DFT results

Ba3Rh4Zn4 (I-43m) / r2SCAN / shortest Rh–Zn bond length 2.52 Å / shortest Ba–Zn bond length 3.24 Å